Calculated properties

MgNiBr₄ (#166) / r²SCAN+U+rVV10 / ab-plane hole mass 1.6 m_0
K₃Tl₃CoO₈ (#166) / r²SCAN / ab-plane hole mass 1.9 m_0 / effective mass of holes in the c direction 9.9 m_0
MoTe₂ (#187) / r²SCAN+rVV10 / ab-plane hole mass 1.4 m_0 / effective mass of holes in the c direction 19 m_0
NH₄NO₃ phase II / r²SCAN+rVV10 / ab-plane hole mass 34 m_0 / effective mass of holes in the c direction 2.4 m_0